Calculated properties

Ca2MnPd9 (P4/mmm)
functional: DFT (r2SCAN)
energy above the convex hull: 44 meV/atom
cohesion energy: 4.15 eV/atom
N(EF): 0.74 per eV per atom
γ_band: 20.8 mJ/(mol K²)
calculated density: 9.25 g cm⁻³